DFT results

We ran HSE06 on Rh<sub>4</sub>Co (space group I4/m) (remark: without LO-TO splitting) and found that its ω<sub>max</sub>(Γ) is 241 1/cm. We ran r2SCAN on Au2GaBi2 (space group C2/m) and found that its N(E<sub>F</sub>) is 0.40 per eV per atom.